Simulation summary

1. gamma-titanium monoaluminide (space group P4/mmm): vdW-DF-cx spin moment of titanium 0.00 μB